Calculated properties

1. PtPdTiSc (space group F-43m, cubic): r2SCAN meta-GGA per-atom electron population of the occupied Sc(3d) states 1.8, occupied Sc 3d band center relative to the Fermi level -3.03 eV, per-atom electron population of the occupied Ti(3d) states 2.8, occupied Ti 3d band center relative to the Fermi level -2.22 eV, per-atom electron population of the occupied Pd(4d) states 9.3, occupied Pd 4d band center relative to the Fermi level -3.79 eV
2. IrY8Ge3Te4 (space group R-3m, rhombohedral): r2SCAN+rVV10 per-atom electron population of the occupied Ge(4p) states 3.3, occupied Ge 4p band center relative to the Fermi level -1.59 eV, per-atom electron population of the occupied Te(5s) states 1.7, occupied Te 5s band center relative to the Fermi level -11.93 eV, per-atom electron population of the occupied Te(5p) states 4.6, occupied Te 5p band center relative to the Fermi level -3.55 eV
3. NpRhIr2B2 (space group Cmmm): r2SCAN meta-GGA per-atom electron population of the occupied Ir(5d) states 7.8, occupied Ir 5d band center relative to the Fermi level -3.89 eV, per-atom electron population of the occupied B(2p) states 2.4, occupied B 2p band center relative to the Fermi level -4.90 eV
4. AlTi8Sb2 (space group C2/m, monoclinic): r2SCAN meta-GGA per-atom electron population of the occupied Ti(3d) states 3.0, occupied Ti 3d band center relative to the Fermi level -1.33 eV, per-atom electron population of the occupied Al(3p) states 2.7, occupied Al 3p band center relative to the Fermi level -2.40 eV, per-atom electron population of the occupied Sb(5s) states 1.6, occupied Sb 5s band center relative to the Fermi level -10.37 eV
5. MnZr3 (space group Cmcm, orthorhombic): r2SCAN meta-GGA per-atom electron population of the occupied Zr(4d) states 3.1, occupied Zr 4d band center relative to the Fermi level -1.51 eV, per-atom electron population of the occupied Mn(3d) states 5.6, occupied Mn 3d band center relative to the Fermi level -2.88 eV
6. Ga3OsBa (space group Pm-3m, cubic): r2SCAN meta-GGA per-atom electron population of the occupied Ga(4p) states 2.1, occupied Ga 4p band center relative to the Fermi level -3.30 eV
7. PuTlBr5 (space group C2/c, monoclinic): r2SCAN+U per-atom electron population of the occupied Tl(6s) states 2.0, centroid of the occupied Tl 6s PDOS (E_VBM = 0) -3.30 eV, per-atom electron population of the occupied Tl(6p) states 0.7, per-atom electron population of the occupied Pu(6d) states 2.3, per-atom electron population of the occupied Pu(5f) states 4.9, centroid of the occupied Pu 5f PDOS (E_VBM = 0) -1.91 eV
8. RhMn4S8 (space group C2/m, monoclinic): r2SCAN meta-GGA per-atom electron population of the occupied Mn(3d) states 5.3, occupied Mn 3d band center relative to the Fermi level -3.57 eV, per-atom electron population of the occupied Rh(4d) states 7.8, occupied Rh 4d band center relative to the Fermi level -3.15 eV, per-atom electron population of the occupied S(3p) states 4.6, occupied S 3p band center relative to the Fermi level -3.76 eV
9. RuLaPO (space group P4/nmm, tetragonal): r2SCAN meta-GGA per-atom electron population of the occupied La(5d) states 1.4, occupied La 5d band center relative to the Fermi level -4.04 eV, per-atom electron population of the occupied La(4f) states 0.2, occupied La 4f band center relative to the Fermi level -3.19 eV, per-atom electron population of the occupied Ru(4d) states 7.5, occupied Ru 4d band center relative to the Fermi level -2.71 eV
10. Cu2SbAs (space group Amm2, orthorhombic): r2SCAN meta-GGA per-atom electron population of the occupied As(4s) states 1.8, occupied As 4s band center relative to the Fermi level -10.96 eV, per-atom electron population of the occupied As(4p) states 3.7, occupied As 4p band center relative to the Fermi level -3.58 eV
11. AlPd2Ba (space group P63/mmc, hexagonal): r2SCAN meta-GGA per-atom electron population of the occupied Ba(5p) states 6.0, occupied Ba 5p band center relative to the Fermi level -13.83 eV, per-atom electron population of the occupied Pd(4d) states 9.5, occupied Pd 4d band center relative to the Fermi level -3.13 eV, per-atom electron population of the occupied Al(3p) states 2.3, occupied Al 3p band center relative to the Fermi level -2.73 eV
12. Ir2Rh6V (space group C2/m, monoclinic): r2SCAN meta-GGA per-atom electron population of the occupied V(3d) states 3.8, occupied V 3d band center relative to the Fermi level -2.48 eV, per-atom electron population of the occupied Rh(4d) states 8.2, occupied Rh 4d band center relative to the Fermi level -3.18 eV, per-atom electron population of the occupied Ir(5d) states 7.8, occupied Ir 5d band center relative to the Fermi level -3.71 eV